Simulation summary

With DFT (r2SCAN), we obtain for vacancy-ordered double perovskite Cs2HfBr6 [Fm-3m] (started as Fm-3m) a lattice constant a of 10.97 Å, a density of 4.646 g/cm³, a mean distance to the nearest neighbour of 2.899 Å and a shortest distance from Hf to another atom of 2.618 Å. Experiment gives Cs2HfBr6 (Fm-3m) a = 10.91 Å (K2PtCl6 type). Calculations on B2 cobalt aluminide [Pm-3m, cubic] with EAM (force field) yield a bulk modulus of 131 GPa. When CoAl (Pm-3m) is measured, the bulk modulus is 162 GPa (CsCl type).